Measured properties

Researchers measured CoCs3Cl5 (tetragonal, I4/mcm, Z = 4) and found that its unit cell volume is 1237 Å³, or 34.36 Å³ per atom.